First-principles data

rhombohedral platinum diselenide [R-3m, no. 166], T/K = 600 | r²SCAN+rVV10 | lattice thermal conductivity (a): 28 W/(m K) | lattice thermal conductivity (b): 28 W/(m K) | lattice thermal conductivity (c): 0.50 W/(m K)
monoclinic AuCrS4 [P2/m, no. 10], T/K = 600 | r²SCAN | lattice thermal conductivity: 11 W/(m K) | isotopically pure lattice thermal conductivity: 11 W/(m K) | lattice thermal conductivity in 100 nm grains: 7.2 W/(m K) | lattice thermal diffusivity: 5.1 mm²/s | isochoric heat capacity: 2.05 MJ/(m³ K) | heat capacity weighted anharmonic linewidth percent of frequency: 1.7
SrBe3O4 [P-62c], at 600 K | r²SCAN | lattice thermal conductivity (a): 5.7 W/(m K) | lattice thermal conductivity (b): 5.7 W/(m K) | lattice thermal conductivity (c): 4.8 W/(m K)
trigonal SrPtIrO6 [P312, no. 149], T/K = 600 | r²SCAN | lattice thermal conductivity: 4.0 W/(m K) | isotopically pure lattice thermal conductivity: 4.0 W/(m K) | lattice thermal conductivity in 100 nm grains: 3.2 W/(m K) | lattice thermal diffusivity: 1.5 mm²/s | isochoric heat capacity: 2.71 MJ/(m³ K) | heat capacity weighted anharmonic linewidth percent of frequency: 2.1
Ba2ZnN2 [I4/mmm], at 300 K | r²SCAN | lattice thermal conductivity: 2.8 W/(m K) | isotopically pure lattice thermal conductivity: 2.8 W/(m K) | lattice thermal conductivity in 100 nm grains: 2.3 W/(m K) | lattice thermal diffusivity: 1.7 mm²/s | isochoric heat capacity: 1.63 MJ/(m³ K) | heat capacity weighted anharmonic linewidth percent of frequency: 4.4
tetragonal Mg2VF6 [P42/mnm, no. 136], T/K = 600 | r²SCAN+U | lattice thermal conductivity (a): 5.9 W/(m K) | lattice thermal conductivity (b): 5.9 W/(m K) | lattice thermal conductivity (c): 8.2 W/(m K)
monoclinic NaGe2VO6 [C2/c, no. 15], T/K = 300 | r²SCAN+U | lattice thermal conductivity: 4.6 W/(m K) | isotopically pure lattice thermal conductivity: 4.6 W/(m K) | lattice thermal conductivity in 100 nm grains: 3.6 W/(m K) | lattice thermal diffusivity: 1.7 mm²/s | isochoric heat capacity: 2.64 MJ/(m³ K) | heat capacity weighted anharmonic linewidth percent of frequency: 2.2
β-Y2Si2O7 [C2/m], at 600 K | r²SCAN | lattice thermal conductivity (a): 5.0 W/(m K) | lattice thermal conductivity (b): 3.0 W/(m K) | lattice thermal conductivity (c): 3.9 W/(m K)